Simulation summary

Q: What does HSE06 give for FeGaO3 (space group P63/mmc) (remark: not the ground state)?
A: The lowest ω_opt(Γ) (< 0 if imaginary) is 98.41 cm⁻¹.

Q: What does vdW-DF-C09 give for Nb₄Co₄InGa (space group P4/m, no. 83) (1/1 superlattice)?
A: The theoretical E_gap is 0.00 eV.

Task: estimate the r²SCAN result for NiAs-type AlP (space group P6₃/mmc, no. 194) (600 K).
Answer: 50% quantile of the κL-weighted phonon frequency distribution for a 100 nm grain size 165 cm⁻¹ and 90% quantile of the κL-weighted phonon frequency distribution for a 100 nm grain size 290 cm⁻¹

Task: estimate the r²SCAN result for Pd4S (space group P-421c).
Answer: Fermi-level density of states 0.49 per eV per atom

Q: What does GW (G0W0 from r²SCAN) give for Ba₃ZnSb₂O₉ (space group P6₃/mmc, no. 194)?
A: The theoretical Eg^dir is 4.67 eV, the Z_VBM is 0.77, the Z_CBM is 0.83, the bandgap calculated with spin–orbit coupling (SOC) is 4.67 eV and the theoretical direct gap Eg,dir with spin-orbit coupling included is 4.67 eV.

Q: What does HSE03 give for SbOCl (space group P4/nmm, no. 129) (constrained to the SbOBr lattice)?
A: The theoretical E_gap is 2.57 eV.

Q: What does r²SCAN give for Ba₂CaIrO₆ (space group Fm3̄m, no. 225) (600 K)?
A: The median MFP of heat-carrying phonons is 2.4 nm, the median heat-carrier speed is 2.5 km s⁻¹ and the median phonon scattering time for heat-carrying modes is 1.5 ps.

Q: What does HSE06 give for a Ga vacancy defect in InGaZnO₄ (space group P2/m, no. 10) (atomically ordered alloy) (remark: the host may rearrange around v_Ga(0); v_Ga can rearrange into a lower defect)?
A: The metastable (0/-) defect level above the top of the valence band is 1.85 eV and the metastable (0/-) defect level below the bottom of the conduction band is 1.13 eV.